Calculated properties

Calculations on Ti2Au (#139) with r²SCAN yield a unit cell volume (6 atoms) of 101.9 Å³.
Calculations on Co3Ni8 (C2/m) with r²SCAN yield a unit cell volume (22 atoms) of 232.5 Å³.
With GFN1-xTB (tight binding), we obtain for Si4Ge2CSn (#6) a volume of the conventional unit cell (Z = 1) of 164.6 Å³.
With HSE06+D3, we obtain for C6H10Br2N2Pt (#14) a cell volume V of 1007 Å³, a number of atoms in the cell of 84 and a volume per atom of 11.98 Å³.